crystal & symmetry & method & SOC-induced valence-band spin splitting [meV] & k-linear spin-splitting coefficient of the valence band [eV Å] & spin splitting of the conduction band [meV] & SOC-induced spin-splitting parameter α (conduction band) [eV Å] \\
\hline
C22H16N2O8 & P-1 & r2SCAN + SOC & 0.00 & 0.00 & 0.00 & 0.00 \\